crystal & space group & theory & remark & result & experiment \\
\hline
CuCo5Te8 & F-43m & r2SCAN meta-GGA & - & energy above the hull (EAH) 28 meV/atom; cohesive energy E_c 3.39 eV atom⁻¹; electronic density of states at the Fermi level N(E_F) 0.25 per eV per atom; bare electronic specific heat coefficient γ 8.1 mJ/(mol K²); mass density 7.47 g/cm³; formation energy E_f calculated with spin–orbit coupling (SOC) -0.124 eV atom⁻¹ & - \\
Ba₃Ni₂Sn₇ & Cmmm, orthorhombic & r2SCAN meta-GGA & - & energy above the hull (EAH) 108 meV/atom; cohesive energy E_c 3.65 eV atom⁻¹; electronic density of states at the Fermi level N(E_F) 0.61 per eV per atom; bare electronic specific heat coefficient γ 17.2 mJ/(mol K²); mass density 6.82 g/cm³; formation energy E_f calculated with spin–orbit coupling (SOC) -0.464 eV atom⁻¹ & - \\
ordered TaGa₁.₅Al₁.₅ & P4̄m2, tetragonal & r2SCAN meta-GGA & - & energy above the hull (EAH) 0.0 meV/atom; cohesive energy E_c 4.72 eV atom⁻¹; electronic density of states at the Fermi level N(E_F) 0.13 per eV per atom; bare electronic specific heat coefficient γ 1.24 mJ/(mol K²); mass density 8.69 g/cm³; formation energy E_f calculated with spin–orbit coupling (SOC) -0.317 eV atom⁻¹ & - \\
Zr₅Fe₃ & P4/mmm, tetragonal & r2SCAN meta-GGA & - & energy above the hull (EAH) 115 meV/atom; cohesive energy E_c 5.30 eV atom⁻¹; electronic density of states at the Fermi level N(E_F) 1.00 per eV per atom; bare electronic specific heat coefficient γ 18.80 mJ/(mol K²); mass density 7.08 g/cm³ & - \\
europium oxyiodide (EuOI) & P4/nmm, tetragonal & r²SCAN+rVV10 & - & energy above the hull (EAH) 0.0 meV/atom; cohesive energy E_c 4.77 eV atom⁻¹; electronic density of states at the Fermi level N(E_F) 0.68 per eV per atom; bare electronic specific heat coefficient γ 4.83 mJ/(mol K²); mass density 6.67 g/cm³ & - \\
LaTa₂O₆ & C2/m, monoclinic & r2SCAN meta-GGA & - & energy above the hull (EAH) 87 meV/atom; cohesive energy E_c 7.34 eV atom⁻¹; electronic density of states at the Fermi level N(E_F) 0.06 per eV per atom; bare electronic specific heat coefficient γ 1.35 mJ/(mol K²); mass density 7.74 g/cm³; formation energy E_f calculated with spin–orbit coupling (SOC) -3.234 eV atom⁻¹ & - \\
Ca₇Pd₂Au₂ & Imm2, orthorhombic & r2SCAN meta-GGA & - & energy above the hull (EAH) 19 meV/atom; cohesive energy E_c 3.31 eV atom⁻¹; electronic density of states at the Fermi level N(E_F) 0.45 per eV per atom; bare electronic specific heat coefficient γ 11.8 mJ/(mol K²); mass density 4.83 g/cm³; formation energy E_f calculated with spin–orbit coupling (SOC) -0.621 eV atom⁻¹ & - \\
EuOsGeSi & P2₁/m, monoclinic & r2SCAN meta-GGA & - & energy above the hull (EAH) 0.0 meV/atom; cohesive energy E_c 5.37 eV atom⁻¹; electronic density of states at the Fermi level N(E_F) 0.64 per eV per atom; bare electronic specific heat coefficient γ 6.00 mJ/(mol K²); mass density 9.56 g/cm³; formation energy E_f calculated with spin–orbit coupling (SOC) -0.660 eV atom⁻¹ & - \\
CrMnRu4 & Amm2 & r2SCAN meta-GGA & - & energy above the hull (EAH) 90 meV/atom; cohesive energy E_c 5.28 eV atom⁻¹; electronic density of states at the Fermi level N(E_F) 0.86 per eV per atom; bare electronic specific heat coefficient γ 12.12 mJ/(mol K²); mass density 10.59 g/cm³ & - \\
Cs2Pu3Br8 & C2/m & r²SCAN+rVV10 & - & energy above the hull (EAH) 48 meV/atom; cohesive energy E_c 3.74 eV atom⁻¹; electronic density of states at the Fermi level N(E_F) 0.31 per eV per atom; bare electronic specific heat coefficient γ 9.4 mJ/(mol K²); mass density 5.36 g/cm³; formation energy E_f calculated with spin–orbit coupling (SOC) -1.796 eV atom⁻¹ & - \\
Ca₂Au₅Ge₃ & Ibam, orthorhombic & r2SCAN meta-GGA & - & energy above the hull (EAH) 42 meV/atom; cohesive energy E_c 3.76 eV atom⁻¹; electronic density of states at the Fermi level N(E_F) 0.34 per eV per atom; bare electronic specific heat coefficient γ 8.1 mJ/(mol K²); mass density 10.32 g/cm³; formation energy E_f calculated with spin–orbit coupling (SOC) -0.481 eV atom⁻¹ & - \\
CaLa2Pd9 & P4/mmm & r2SCAN meta-GGA & - & energy above the hull (EAH) 22 meV/atom; cohesive energy E_c 4.63 eV atom⁻¹; electronic density of states at the Fermi level N(E_F) 0.34 per eV per atom; bare electronic specific heat coefficient γ 9.5 mJ/(mol K²); mass density 9.76 g/cm³ & - \\
CeNi₂Zn & P6₃/mmc, hexagonal & r2SCAN meta-GGA & - & energy above the hull (EAH) 46 meV/atom; cohesive energy E_c 4.01 eV atom⁻¹; bare electronic specific heat coefficient γ 10.04 mJ/(mol K²); mass density 8.72 g/cm³ & - \\
Sr₃Mg₃Ga₈ & Immm, orthorhombic & r2SCAN meta-GGA & - & energy above the hull (EAH) 32 meV/atom; cohesive energy E_c 2.80 eV atom⁻¹; electronic density of states at the Fermi level N(E_F) 0.27 per eV per atom; bare electronic specific heat coefficient γ 9.0 mJ/(mol K²); mass density 4.80 g/cm³ & - \\
ordered BaPt₃In₀.₅Al₀.₅ & R3̄m, rhombohedral & r2SCAN meta-GGA & - & energy above the hull (EAH) 80 meV/atom; cohesive energy E_c 5.20 eV atom⁻¹; electronic density of states at the Fermi level N(E_F) 0.19 per eV per atom; bare electronic specific heat coefficient γ 2.25 mJ/(mol K²); mass density 11.44 g/cm³; formation energy E_f calculated with spin–orbit coupling (SOC) -0.748 eV atom⁻¹ & - \\
GdYbSe3 & Cmcm & r²SCAN+rVV10 & - & energy above the hull (EAH) 43 meV/atom; cohesive energy E_c 4.95 eV atom⁻¹; electronic density of states at the Fermi level N(E_F) 0.36 per eV per atom; bare electronic specific heat coefficient γ 4.25 mJ/(mol K²); mass density 7.42 g/cm³; formation energy E_f calculated with spin–orbit coupling (SOC) -2.032 eV atom⁻¹ & - \\
Np₂AsN₂ & P3̄m1, trigonal & r2SCAN meta-GGA & - & energy above the hull (EAH) 0.0 meV/atom; cohesive energy E_c 5.71 eV atom⁻¹; electronic density of states at the Fermi level N(E_F) 0.58 per eV per atom; bare electronic specific heat coefficient γ 6.80 mJ/(mol K²); mass density 11.07 g/cm³; formation energy E_f calculated with spin–orbit coupling (SOC) -1.506 eV atom⁻¹ & - \\
Nd₄BI₃Cl₂ & C2/m, monoclinic & r²SCAN+rVV10 & 4f levels left out & energy above the hull (EAH) 11 meV/atom; electronic density of states at the Fermi level N(E_F) 0.39 per eV per atom; bare electronic specific heat coefficient γ 9.2 mJ/(mol K²); mass density 5.26 g/cm³; formation energy E_f calculated with spin–orbit coupling (SOC) -1.569 eV atom⁻¹ & - \\
ZrSnTe & I4/mmm, tetragonal & r2SCAN meta-GGA & - & energy above the hull (EAH) 93 meV/atom; cohesive energy E_c 4.43 eV atom⁻¹; electronic density of states at the Fermi level N(E_F) 0.48 per eV per atom; bare electronic specific heat coefficient γ 3.39 mJ/(mol K²); mass density 7.59 g/cm³; formation energy E_f calculated with spin–orbit coupling (SOC) -0.685 eV atom⁻¹ & ZrSnTe (tetragonal, P4/nmm): density 7.826 g/cm³ (calculated from X-ray cell) \\
HoMn12 & I-4m2 & r2SCAN meta-GGA & - & energy above the hull (EAH) 14 meV/atom; electronic density of states at the Fermi level N(E_F) 0.35 per eV per atom; bare electronic specific heat coefficient γ 10.7 mJ/(mol K²); mass density 6.65 g/cm³; total magnetic moment without the 4f contribution 0.00 μB per formula unit & - \\
NiAu₂ & I4/mmm, tetragonal & r2SCAN meta-GGA & - & energy above the hull (EAH) 77 meV/atom; cohesive energy E_c 3.76 eV atom⁻¹; electronic density of states at the Fermi level N(E_F) 0.51 per eV per atom; bare electronic specific heat coefficient γ 3.63 mJ/(mol K²); mass density 16.35 g/cm³; formation energy E_f calculated with spin–orbit coupling (SOC) 0.064 eV atom⁻¹ & - \\
LaCo₂Ni₃ & Pmma, orthorhombic & r2SCAN meta-GGA & - & energy above the hull (EAH) 93 meV/atom; cohesive energy E_c 4.64 eV atom⁻¹; electronic density of states at the Fermi level N(E_F) 0.62 per eV per atom; bare electronic specific heat coefficient γ 8.76 mJ/(mol K²); mass density 8.33 g/cm³ & - \\
PtZn₂Al & Pmmn, orthorhombic & r2SCAN meta-GGA & - & energy above the hull (EAH) 101 meV/atom; cohesive energy E_c 3.57 eV atom⁻¹; electronic density of states at the Fermi level N(E_F) 0.25 per eV per atom; bare electronic specific heat coefficient γ 2.32 mJ/(mol K²); mass density 10.3 g/cm³; formation energy E_f calculated with spin–orbit coupling (SOC) -0.501 eV atom⁻¹ & - \\
BaZr₂Se₄ & Cmcm, orthorhombic & r²SCAN+rVV10 & - & energy above the hull (EAH) 87 meV/atom; cohesive energy E_c 5.34 eV atom⁻¹; electronic density of states at the Fermi level N(E_F) 0.39 per eV per atom; bare electronic specific heat coefficient γ 6.44 mJ/(mol K²); mass density 5.92 g/cm³ & - \\
TiTa₂S₄ & C2/m, monoclinic & r2SCAN meta-GGA & - & energy above the hull (EAH) 73 meV/atom; cohesive energy E_c 5.95 eV atom⁻¹; electronic density of states at the Fermi level N(E_F) 0.42 per eV per atom; bare electronic specific heat coefficient γ 7.00 mJ/(mol K²); mass density 7.30 g/cm³; formation energy E_f calculated with spin–orbit coupling (SOC) -1.319 eV atom⁻¹ & - \\
NiPt6Cu & C2/m & r2SCAN meta-GGA & - & energy above the hull (EAH) 43 meV/atom; cohesive energy E_c 5.41 eV atom⁻¹; electronic density of states at the Fermi level N(E_F) 1.08 per eV per atom; bare electronic specific heat coefficient γ 20.40 mJ/(mol K²); mass density 18.61 g/cm³; formation energy E_f calculated with spin–orbit coupling (SOC) -0.074 eV atom⁻¹ & - \\
TbPdZn & P6̄2m, hexagonal & r2SCAN meta-GGA & - & energy above the hull (EAH) 10 meV/atom; electronic density of states at the Fermi level N(E_F) 0.69 per eV per atom; bare electronic specific heat coefficient γ 4.89 mJ/(mol K²); mass density 9.40 g/cm³ & - \\
MgPdZn2 & Pmmn & r2SCAN meta-GGA & - & energy above the hull (EAH) 36 meV/atom; cohesive energy E_c 2.61 eV atom⁻¹; electronic density of states at the Fermi level N(E_F) 0.29 per eV per atom; bare electronic specific heat coefficient γ 2.72 mJ/(mol K²); mass density 7.28 g/cm³ & - \\
Au₃BiSb & P1̄, triclinic & r2SCAN meta-GGA & - & energy above the hull (EAH) 99 meV/atom; cohesive energy E_c 2.94 eV atom⁻¹; electronic density of states at the Fermi level N(E_F) 0.37 per eV per atom; bare electronic specific heat coefficient γ 4.40 mJ/(mol K²); mass density 13.53 g/cm³; formation energy E_f calculated with spin–orbit coupling (SOC) 0.108 eV atom⁻¹ & - \\
Hf4AlC2 & Cmcm & r2SCAN meta-GGA & - & energy above the hull (EAH) 69 meV/atom; cohesive energy E_c 7.06 eV atom⁻¹; electronic density of states at the Fermi level N(E_F) 0.39 per eV per atom; bare electronic specific heat coefficient γ 6.44 mJ/(mol K²); mass density 11.38 g/cm³; formation energy E_f calculated with spin–orbit coupling (SOC) -0.743 eV atom⁻¹ & - \\
NiIr₂Cu & I4̄m2, tetragonal & r2SCAN meta-GGA & - & energy above the hull (EAH) 68 meV/atom; cohesive energy E_c 5.64 eV atom⁻¹; electronic density of states at the Fermi level N(E_F) 0.92 per eV per atom; bare electronic specific heat coefficient γ 8.64 mJ/(mol K²); mass density 16.62 g/cm³; formation energy E_f calculated with spin–orbit coupling (SOC) 0.045 eV atom⁻¹ & - \\
Hf₂Pd₉Zn & P4/mmm, tetragonal & r2SCAN meta-GGA & - & energy above the hull (EAH) 5 meV/atom; cohesive energy E_c 4.98 eV atom⁻¹; electronic density of states at the Fermi level N(E_F) 0.48 per eV per atom; bare electronic specific heat coefficient γ 13.6 mJ/(mol K²); mass density 12.39 g/cm³; formation energy E_f calculated with spin–orbit coupling (SOC) -0.719 eV atom⁻¹ & - \\